Computed values

Formula & Symmetry & Theory & Remark & Onset of direct absorption at 1 per μm [eV] & Computed onset above band gap [eV] & Onset of direct absorption at 10 per μm [eV] & Direct absorption at 589 nm [per μm] & Efficiency of an ideal solar cell 0.5 μm thick by direct absorption [%] \\
\hline
rhombohedral PbTiO$_3$ & R-3 & r2SCAN shifted to the HSE06 gap & - & 3.82 & 0.67 & 4.44 & 0.00 & 0.2 \\
triclinic C$_{18}$H$_{16}$O$_4$ & P-1 & r2SCAN+rVV10 shifted to the HSE06 gap & - & 3.57 & 0.25 & 3.62 & 0.00 & 1.2 \\
PrV2O6(IO3) & Pbcm & r2SCAN shifted to the HSE06 gap & 4f levels left out & 4.01 & 0.09 & 4.39 & 0.00 & 0.0 \\
monoclinic C$_{16}$H$_{11}$BrO & Pc & r2SCAN+rVV10 shifted to the HSE06 gap & - & 3.04 & 0.26 & 3.07 & 0.00 & 3.5 \\